DFT results

Q: What does DFT-HSE06 give for Au1 Ga1 S2 (space group R-3m, No. 166)?
A: The conduction-band effective mass is 0.27 m_e.

Task: estimate the GFN1-xTB (tight binding) result for In1 Pd7 (space group I4/mmm, No. 139).
Answer: lowest Γ-point phonon frequency excluding acoustic modes (imaginary reported as negative) 75.74 cm^-1

Task: estimate the r²SCAN+U result for As1 O3 V1 (space group Pnma, No. 62).
Answer: current spin polarization P (maximized over direction) 0.00 %, max. AM spin splitting 0.00 eV, avg. altermagnetic splitting ΔE_avg 0.000 eV and energy gain of the most stable altermagnetic configuration over the lowest non-altermagnetic one -13.8 meV per magnetic atom

Q: What does DFT-HSE06 give for Au1 Pd1 V1 (space group Pmmm, No. 47) (+2% uniaxial strain along [001])?
A: The computed E_gap is 0.00 eV.

Task: estimate the DFT-r2SCAN result for WNi4 (space group I4/m).
Answer: B0 263 GPa

Task: estimate the DFT-r2SCAN result for D022 TaNi3 (space group I4/mmm, No. 139) (-3.6% biaxial strain in the (001) plane, other dimensions held) (remark: without LO-TO splitting).
Answer: highest optical phonon frequency at Γ 301 cm^-1

Q: What does DFT-PBEsol give for O6 Sb1 Sc1 Sr2 (space group Fm-3m, No. 225)?
A: The Poisson's ratio (Voigt–Reuss–Hill average) is 0.241, the vL (polycrystal) is 7.155 km s⁻¹, the polycrystalline shear wave velocity is 4.178 km s⁻¹ and the elastic-constant Debye temperature TD is 586.3 K.

Q: What does r²SCAN+rVV10 give for hexagonal Ru (10-11) on an orthorhombic NiGe (001) substrate?
A: The ideal work of separation is 3.91 J m⁻², the minimum distance across the interface d_min is 2.32 Å and the contact potential difference V_CPD is 0.447 eV.

Q: What does DFT-r2SCAN give for Pd1 S2 Se2 (space group P-1, No. 2)?
A: The resistivity × MFP, worst axis is 25.2 ×10⁻¹⁶ Ω m².

Q: What does WC give for a Cl6 Cs1 V1(010) slab (space group C2/m, No. 12) (17.2 Å film)?
A: The computed Eg (direct) is 0.798 eV.

Task: estimate the HSE12 result for AgTeO (space group P1).
Answer: computed E_gap 1.63 eV

Task: estimate the DFT-HSE06 result for Be2 La2 O7 Si1 (space group C2/c, No. 15).
Answer: formation energy per atom -3.23 eV per atom

Task: estimate the r²SCAN+rVV10 result for Np1 Se3 Sn1 Tl1 (space group P2_1/m, No. 11).
Answer: mean Tl Bader volume 32.2 Å^3, mean Np Bader volume 21.9 Å^3, mean Sn Bader volume 25.4 Å^3 and mean Se Bader volume 34.2 Å^3

Task: estimate the DFT-r2SCAN result for Cu1 Fe2 Pd4 Pt1 (space group Cmmm, No. 65) (at 12 GPa).
Answer: lowest Γ-point phonon frequency excluding acoustic modes (imaginary reported as negative) 52.67 cm^-1

Q: What does r²SCAN+rVV10 give for rhombohedral CaCN2 (01-12) on a low-pressure Mg3BN3 (10-10) substrate?
A: The ideal work of separation is 1.35 J m⁻², the minimum distance across the interface d_min is 2.09 Å and the interfacial dipole is 0.181 eV.

Task: estimate the r²SCAN+rVV10 result for CsTl2PuI6 (space group P1).
Answer: formation energy per atom -1.18 eV per atom